First-principles data

When As₃Ga₃InN (space group Pm, monoclinic) (under biaxial strain of +1% in the (010) plane) is calculated with PBEsol, the lowest optical phonon at the zone centre (negative if imaginary) is 53.76 cm⁻¹.